Computed values

When cubic ordered Mg0.5Zn0.5Ag (space group Fm-3m) is calculated with r2SCAN meta-GGA, the phonon energy below which half of the resistivity at 77 K lies is 8.6 meV.